Computed values

We ran r²SCAN on RuRhPt$_2$ intermetallic (P4mm, no. 99) and found that its bulk modulus K is 289 GPa.
When Y$_4$Au$_3$In intermetallic (P4/mmm, no. 123) is calculated with r²SCAN, the closest Y–Au contact distance is 3.11 Å and the closest Y–In contact distance is 3.19 Å.